Calculated properties

## MgTiAuAg (F-43m)
r2SCAN results
average volume per atom: 17.1 A^3/atom

## RbKFe$_2$Cl$_6$ (C2/c, No. 15)
r2SCAN+U+rVV10 results
average volume per atom: 29.5 A^3/atom